At the r2SCAN meta-GGA level, Sc2Th in #63 shows a magnetic moment of 0.00 μB per formula unit.

At the DFT (PBEsol) level, RuRb3F6 in #139 (remark: another spin order may be lower) shows a magnetic moment per formula unit of 1.0 μB.

According to mBEEF, ZnCo2Y in #160 (remark: another spin order may be lower) has a total spin moment of 2.72 μB/formula unit.

At the r2SCAN+U level, MoLaCa2O6 in #2 shows a net moment of 0.00 μB/formula unit.

At the DFT (PBEsol) level, ScGe in Cmcm shows a net magnetic moment of 0.00 μB per formula unit.

According to DFT (PBEsol), GaTiLa2O6 in #123 (remark: another spin order may be lower) has a magnetic moment of 0.60 μB/formula unit.

At the rev-vdW-DF2 level, Tl3LiCl6 in #225 shows a net moment per formula unit of 0.00 μB.

According to r2SCAN+U, UK3I2Br6 in #12 has a total spin moment per formula unit of 1.00 μB.

According to DFT (PBEsol), Co5Fe4 in #139 has a total spin moment of 19.00 μB/formula unit.

According to DFT-LDA, Pt3VSe8 in #164 (remark: another spin order may be lower) has a total magnetic moment of 1.54 μB per formula unit.

At the DFT (PBEsol) level, KMo2O4 in Fd-3m (remark: not the ground state) shows a magnetic moment per formula unit of 3.94 μB.

According to r2SCAN+rVV10, Sn4Ba2Te5S in #164 has a total spin moment of 0.00 μB/formula unit.